DFT results

amorphous GeO2, Al on Ge's site, mean over sites, Fermi level at the valence band's top, against fcc Al and Ge / r2SCAN meta-GGA (remark: the same calculation in HSE06 failed its lab check; a learned potential made the glass) / E_form for charge state 0 -1.22 eV / E_form for charge state -1 -0.38 eV
amorphous LaAlO3, N on O's site, mean over sites, Fermi level at the valence band's top, against N2 molecules and O2 molecules / r2SCAN meta-GGA (remark: the same calculation in HSE06 failed its lab check; a learned potential made the glass) / E_form for charge state +1 4.35 eV / E_form for charge state 0 5.40 eV / E_form for charge state -1 6.64 eV
a-O-In-Ga-Zn (14.3 at.% In, 14.3 at.% Ga and 14.3 at.% Zn, balance O), hydrogen in an interstitial position (H_i), site-averaged, EF − E_VBM = 0, H2 molecules as the reservoir / r2SCAN meta-GGA (remark: the same calculation in HSE06 failed its lab check; a learned potential made the glass; only 5 of 12 sites gave a value) / E_form for charge state -1 2.83 eV
a-O-Hf-Si (16.7 at.% Hf and 16.7 at.% Si, balance O), zirconium substitutional on hafnium (Zr_Hf), configurational average over sites, EF − E_VBM = 0 eV, elemental reservoirs ω-Zr (P6/mmm) and hcp Hf (P6_3/mmc) / r2SCAN meta-GGA (remark: the same calculation in HSE06 failed its lab check; a learned potential made the glass) / E_form for charge state +1 0.15 eV / E_form for charge state 0 0.15 eV / E_form for charge state -1 4.68 eV
a-SiN (atomic ratio Si:N = 42.9:57.1), platinum substitutional on silicon (Pt_Si), site-mean value, Fermi energy at the valence band edge, chemical potentials set by face-centered cubic platinum and by elemental silicon / r2SCAN meta-GGA (remark: the same calculation in HSE06 failed its lab check in oxides; a learned potential made the glass) / E_form for charge state +1 6.26 eV / E_form for charge state 0 6.30 eV / E_form for charge state -1 7.06 eV / E_form for charge state -2 8.22 eV / E_form for charge state -3 10.61 eV